La2TiTaN5 (space group P4mm) was studied in r2SCAN, where its unit cell volume equals 127.4 Å³, its number of atoms in the cell equals 9 and its volume per atom equals 14.15 Å³. trigonal WTaN$_2$ (space group P3m1, No. 156) was studied in PBEsol, where its unit cell volume equals 48.88 Å³ and its number of atoms in the cell equals 4. Within vdW-DF3-opt2, C14 ScFe$_2$ is found to have a unit cell volume (Z = 4) of 162.0 Å³ and a volume per atom of 13.50 Å³. monoclinic IrSnTe$_4$ (space group C2/m, No. 12) was studied in r2SCAN, where its unit cell volume equals 343.6 Å³ and its number of atoms in the cell equals 12. orthorhombic SrTi$_2$N$_3$ (space group Immm, No. 71) was studied in PBEsol, where its unit cell volume equals 146.9 Å³ and its number of formula units Z equals 2. Within r2SCAN+rVV10, monoclinic Ho$_2$RhCu (space group P2$_1$/m, No. 11) is found to have a unit cell volume of 163.5 Å³ and a number of atoms in the cell of 8. Within r2SCAN, monoclinic LiIO$_4$ (space group P2/c, No. 13) is found to have a unit cell volume (12 atoms) of 134.0 Å³. CsCl-type RuAl was studied in PET-MAD-S 1.6 (machine-learned potential), where its unit cell volume (Z = 1) equals 26.48 Å³ and its volume per atom equals 13.24 Å³. Within r2SCAN+D4, rhombohedral Ta$_2$W$_2$O$_{11}$ (space group R$\bar{3}$m, No. 166) is found to have a unit cell volume (hexagonal axes) of 698.9 Å³, a number of atoms in the cell of 45 and a volume per atom of 15.53 Å³. Within r2SCAN, hexagonal Y$_4$P$_2$S$_3$ (space group P$\bar{6}$m2, No. 187) is found to have a unit cell volume (9 atoms) of 223.8 Å³. Within PBE, ZnO (space group F-43m) is found to have a unit cell volume (Z = 4) of 99.18 Å³ and a volume per atom of 12.40 Å³. Within r2SCAN+rVV10, hexagonal Hf$_2$GaN (space group P6$_3$/mmc, No. 194) is found to have a unit cell volume of 121.9 Å³, a number of atoms in the cell of 8 and a volume per atom of 15.24 Å³. ThPt5 (space group P6/mmm) was studied in PBEsol, where its unit cell volume (6 atoms) equals 108.4 Å³. Sr2GeO4 (space group Fddd) was studied in PET-OMat-S (machine-learned potential), where its unit cell volume equals 928.0 Å³ and its number of atoms in the cell equals 56. Within BEEF-vdW, Mo2In2C (space group P63/mmc) is found to have a unit cell volume (Z = 2) of 170.8 Å³. orthorhombic VHf$_2$NbO$_8$ (space group Cmm2, No. 35) was studied in PET-OMat-S (machine-learned potential), where its unit cell volume equals 292.7 Å³ and its number of atoms in the cell equals 24.